Formula, Space group, Theory, Result
NaAl(AsO4)F, C2/c, HSE06 hybrid DFT, theoretical E_g^dir 6.08 eV
Ca2CrRhO6, P21/c, HSE06 hybrid DFT, theoretical E_g^dir 0.85 eV
MnSO3, R-3, r2SCAN+U, theoretical E_g^dir 4.45 eV
Ba3YbRuIrO9, P63mc, r2SCAN meta-GGA, theoretical E_g^dir 0.21 eV; theoretical energy gap including spin-orbit interaction 0.18 eV
Ba2CuTaS5, Cmc21, HSE06 hybrid DFT, theoretical E_g^dir 0.26 eV; theoretical energy gap including spin-orbit interaction 0.26 eV; theoretical direct band gap with SOC 0.26 eV
Sr4Al6O13, I-43m, HSE06 hybrid DFT, theoretical E_g^dir 4.96 eV; theoretical energy gap including spin-orbit interaction 4.92 eV
alpha-Rb2C2O4, -, r2SCAN meta-GGA, theoretical E_g^dir 4.83 eV
ZnRuO4, P2/c, HSE06 hybrid DFT, theoretical E_g^dir 1.24 eV
MgP2, P21/c, r2SCAN meta-GGA, theoretical E_g^dir 1.04 eV
AgZnGaS3, I-42d, HSE06 hybrid DFT, theoretical E_g^dir 2.34 eV; theoretical energy gap including spin-orbit interaction 2.33 eV; ρ_calc 4.45 g cm⁻³; signed distance to the hull of all other phases (positive above) 16 meV atom⁻¹
CsMn(PO4)2, C2/m, HSE06 hybrid DFT, theoretical E_g^dir 0.29 eV
MoSiO5, P4/n, r2SCAN+U, theoretical E_g^dir 2.91 eV
Sr4PtO6, R-3c, HSE06 hybrid DFT, theoretical E_g^dir 3.96 eV; theoretical energy gap including spin-orbit interaction 3.93 eV; theoretical direct band gap with SOC 3.93 eV
ScCmSe3, Cmcm, r2SCAN meta-GGA, theoretical E_g^dir 0.56 eV
Na2ZnPtO4, P2/m, HSE06 hybrid DFT, theoretical E_g^dir 3.07 eV
CuAlSi2P4, I-4, HSE06 hybrid DFT, theoretical E_g^dir 1.66 eV; ρ_calc 3.03 g cm⁻³
Mn5O8, C2/m, r2SCAN+U, theoretical E_g^dir 1.53 eV